Simulation summary

We ran r2SCAN+U on Cr2Si5O12 (C2/m, no. 12) and found that its net magnetic moment is 0.00 μB per formula unit.
When indium nickel fluoride (InNiF3) (Pm-3m, no. 221) is calculated with PBEsol+U, the net magnetic moment is 0.00 μB per formula unit.